Calculated properties

BEEF-vdW gives Heusler Ni$_2$TiSn a cell volume (Z = 4) of 232.3 Å³.
r²SCAN predicts that CuTi$_8$Sn$_7$F$_{48}$ (space group #123) has a unit cell volume (Z = 2) of 2405 Å³.
GGA-PBE gives CaLa2BiO6 (space group R-3) a cell volume V (hexagonal axes, 30 atoms) of 520.2 Å³ and a volume per atom of 17.34 Å³.
PET-OMat-S+D3(BJ) (machine-learned potential) predicts that RbCs2Cu3P2 (space group R-3m) has a conventional cell volume (hexagonal axes) of 648.5 Å³ and a number of atoms in the cell of 24.
r²SCAN gives La$_2$Rh$_2$Ag (space group #127) a volume of the conventional unit cell (10 atoms) of 226.3 Å³.
SevenNet-0 (machine-learned potential) gives monoclinic AlNbO4 (space group C2/m) a cell volume V (Z = 4) of 293.1 Å³ and a volume per atom of 12.21 Å³.
SCAN predicts that MgAs2O6 (space group P-421m) has a conventional cell volume (18 atoms) of 175.0 Å³.
SevenNet-0 (machine-learned potential) gives wurtzite-stannite Cu$_2$CdSiS$_4$ a unit cell volume (16 atoms) of 313.2 Å³.
PET-OMat-S (machine-learned potential) predicts that HfTaC$_2$ (space group #123) has a cell volume V of 47.19 Å³, a number of formula units Z of 1 and a volume per atom of 11.80 Å³.
r²SCAN+U predicts that Li$_3$Cu$_4$CrO$_8$ (space group #12) has a cell volume V (Z = 2) of 292.2 Å³.
GGA-PBE gives SrCd$_2$P$_2$ (space group #164) a volume of the unit cell (5 atoms) of 121.8 Å³.
SevenNet-0 (machine-learned potential) predicts that Ti$_2$TaMo$_3$ (space group #10) has a unit-cell volume (6 atoms) of 98.30 Å³.